First-principles data

r²SCAN gives ZrTi2Te (No. 63) a shear elastic modulus of 31.3 GPa, a modulus of elasticity of 86.0 GPa, a Poisson's ratio (μ) of 0.37, a density ρ of 6.57 g/cm3, a bulk modulus B of 114 GPa and an elastic anisotropy index Aᵁ of 7.8.
r²SCAN predicts that La2Au4Zn3Sn (No. 115) has a B_0 of 94 GPa.
DD-RSH-CAM gives Si on Dy's site in Dy2O3 (Ia-3) (site 24d at 0.28 0 0.25) (remark: 4f levels left out) a (3−/2−) charge transition level above the VBM of 6.71 eV and a (3−/2−) charge transition level below the CBM of 0.20 eV.
vdW-DF-cx predicts that cupric fluoride (No. 136) (remark: doubtful: the run may have ended in a false, metastable or unconverged electronic or spin state) has a magnetization M of 0.00 μB per atom.